DFT results

Task: estimate the r2SCAN + spin-orbit coupling result for VMnRuGa [F-43m, cubic].
Answer: V orbital magnetic moment (spin quantization axis along [1 −1 1]) -0.012 μ_B and V orbital magnetic moment (spin quantization axis along [110]) 0.001 μ_B

Task: estimate the MACE-MPA-0 (machine-learned potential) result for VRu3 [Pm-3m].
Answer: compression modulus 262 GPa